Computed values

triclinic Ba3TeO6 in P-1 / an optimally tuned hybrid (PBE-based) / optimally tuned short-range exact-exchange fraction: 24.7 % / spatial spread of the Wannier orbital on which the hybrid functional is tuned: 1.70 Å²
monoclinic BiS2 in C2/m / an optimally tuned hybrid (PBE-based) / optimally tuned short-range exact-exchange fraction: 21.1 % / spatial spread of the Wannier orbital on which the hybrid functional is tuned: 3.20 Å²
tetragonal PbZrO4 in I41/a / an optimally tuned hybrid (PBE-based) / optimally tuned short-range exact-exchange fraction: 19.7 % / spatial spread of the Wannier orbital on which the hybrid functional is tuned: 1.49 Å²